Simulation summary

FePdSb₆ (C2/m, #12) by r²SCAN => electrons per atom (filled shells, Fe 3d) 7.2, band centre from the Fermi level (filled shells, Fe 3d) -1.43 eV, electrons per atom (filled shells, Pd 4d) 9.2, band centre from the Fermi level (filled shells, Pd 4d) -4.16 eV, electrons per atom (filled shells, Sb 5s) 1.7, band centre from the Fermi level (filled shells, Sb 5s) -9.43 eV